First-principles data

Calculations on Na3Ag3Sb2 (R-3m) (gap: HSE06, wavelength: 589, thickness: 500) with PBE with independent particles and HSE06's gap yield an electronic permittivity by independent particles of 15.24.

Calculations on MgGe2Se2 (P-3m1) with r2SCAN+rVV10 with independent particles and r2SCAN+rVV10's gap yield an electronic permittivity by independent particles of 13.65 and a spread of the onset of absorption between polarisations of 1.72 eV.